DFT results

1. Te3V (space group No. 11): PBEsol+DMFT electronic specific-heat coefficient γ 18.228 mJ/(mol K²)
2. N2OTi3 (space group No. 12): PBEsol+DMFT electronic specific-heat coefficient γ 8.826 mJ/(mol K²)
3. TaNb2Ge6 (space group C222): PBEsol+DMFT electronic specific-heat coefficient γ 10.998 mJ/(mol K²)
4. Ga2Hf2Ti (space group No. 127): PBEsol+DMFT electronic specific-heat coefficient γ 22.955 mJ/(mol K²)
5. zircon-type praseodymium chromate(V) (PrCrO4), (110)-oriented surface, 5.1 Å film: PBEsol+DMFT electronic specific-heat coefficient γ 38.718 mJ/(mol K²)
6. Ir5Mn (space group No. 65): PBEsol+DMFT electronic specific-heat coefficient γ 27.378 mJ/(mol K²)
7. Co3PtN (space group Pm-3m): PBEsol+DMFT electronic specific-heat coefficient γ 93.70 mJ/(mol K²)
8. AlCo4W (space group No. 164): PBEsol+DMFT electronic specific-heat coefficient γ 41.640 mJ/(mol K²)
9. infinite-layer CuO2Sr (space group No. 123): PBEsol+DMFT electronic specific-heat coefficient γ 2.800 mJ/(mol K²)
10. Co2AgAl (space group P3m1): PBEsol+DMFT electronic specific-heat coefficient γ 63.68 mJ/(mol K²)
11. Zr2Ti3VO2 (space group Imm2), -3.6% uniaxial strain along [010]: PBEsol+DMFT electronic specific-heat coefficient γ 14.464 mJ/(mol K²)
12. Fe2InTi (space group No. 123), (110)-oriented surface, 4.2 Å film: PBEsol+DMFT electronic specific-heat coefficient γ 53.44 mJ/(mol K²)